Simulation summary

Boltzmann equation in r2SCAN+U gives MnSiO3 clinopyroxene an off-diagonal share of the phonon thermal conductivity at 300 K in an r2SCAN+U BTE calculation of 18.00 % and an average phonon linewidth-to-frequency ratio at 300 K from the Boltzmann transport equation with r2SCAN+U of 2.40 %.

Boltzmann equation in r2SCAN+U predicts that rhombohedral GaCo4LiO8 [R-3m] has an off-diagonal share of the phonon thermal conductivity at 300 K in an r2SCAN+U BTE calculation of 1.30 %, a κ_L,max/κ_L,min at 300 K from the r²SCAN+U phonon BTE of 1.01, a r2SCAN+U BTE phonon thermal conductivity κ_ph in the direction of poorest heat conduction at 300 K of 59.92 W m⁻¹ K⁻¹, an average phonon linewidth-to-frequency ratio at 300 K from the Boltzmann transport equation with r2SCAN+U of 0.29 % and an isotropically averaged lattice contribution to the thermal conductivity at 300 K (DFT+U, r2SCAN functional) of 60.1 W m⁻¹ K⁻¹.

Boltzmann equation in r2SCAN+U predicts that 1T-NiLi2O2 has an off-diagonal share of the phonon thermal conductivity at 300 K in an r2SCAN+U BTE calculation of 2.69 % and an average phonon linewidth-to-frequency ratio at 300 K from the Boltzmann transport equation with r2SCAN+U of 1.87 %.

Boltzmann equation in r2SCAN+U predicts that Cu(IO3)2 [P21] has an off-diagonal share of the phonon thermal conductivity at 300 K in an r2SCAN+U BTE calculation of 20.00 % and an average phonon linewidth-to-frequency ratio at 300 K from the Boltzmann transport equation with r2SCAN+U of 3.60 %.

Boltzmann equation in r2SCAN+U predicts that Cd2Mn3O8 [C2/m] has an off-diagonal share of the phonon thermal conductivity at 300 K in an r2SCAN+U BTE calculation of 3.00 % and a mean fractional phonon linewidth ⟨Γ/ω⟩ at T = 300 K from r²SCAN+U of 1.1 %.

Boltzmann equation in r2SCAN+U predicts that NdFe3(BO3)4 [R32] has an off-diagonal share of the phonon thermal conductivity at 300 K in an r2SCAN+U BTE calculation of 14.89 % and a mean fractional phonon linewidth ⟨Γ/ω⟩ at T = 300 K from r²SCAN+U of 2.2 %.